Simulation summary

formula	symmetry	system	theory	result
Mg$_{0.25}$Cd$_{0.75}$Se	#186	disordered solid solution	HSE06 hybrid DFT	theoretical band gap with spin-orbit coupling 1.94 eV; theoretical gap bowing 0.32 eV
IrCo$_{2}$	#62	-	r2SCAN meta-GGA	theoretical band gap with spin-orbit coupling 0.00 eV
Al$_{4}$Au$_{3}$PtY$_{2}$	#115	-	r2SCAN meta-GGA	theoretical band gap with spin-orbit coupling 0.00 eV
CaSnS2F	P4/nmm	-	HSE06 hybrid DFT	theoretical band gap with spin-orbit coupling 0.00 eV